When Y3VO6 [Cmc21] is calculated with r2SCAN+U with the gap of HSE06, with independent particles, the extinction coefficient k of the film at 193 nm is 0.30 and the Re(ñ) of the film at 193 nm is 2.54.
We ran r2SCAN with the gap of HSE06, with independent particles on KTaSb2O6 [P-3m1] and found that its extinction coefficient k of the film at 193 nm is 1.22 and its Re(ñ) of the film at 193 nm is 1.99.
We ran r2SCAN+rVV10, with independent particles on LaMg2Bi2 [P-3m1] and found that its extinction coefficient k of the film at 193 nm is 2.17, its Re(ñ) of the film at 193 nm is 0.71 and its thickness for OD 3 at 193 nm is 53 nm.
We ran r2SCAN with the gap of HSE06, with independent particles on Li2SrGeS4 [I-42m] and found that its extinction coefficient k of the film at 193 nm is 1.12 and its Re(ñ) of the film at 193 nm is 2.98.
We ran r2SCAN, with independent particles on Hf3CN [R-3] and found that its extinction coefficient k of the film at 193 nm is 1.84 and its Re(ñ) of the film at 193 nm is 2.11.
When ReRuB2 [P-6m2] is calculated with r2SCAN, with independent particles, the extinction coefficient k of the film at 193 nm is 1.85, the Re(ñ) of the film at 193 nm is 2.23 and the thickness for OD 3 at 193 nm is 56 nm.
When BaLaGaO4 [P212121] is calculated with r2SCAN with the gap of HSE06, with independent particles, the extinction coefficient k of the film at 193 nm is 0.27 and the Re(ñ) of the film at 193 nm is 2.78.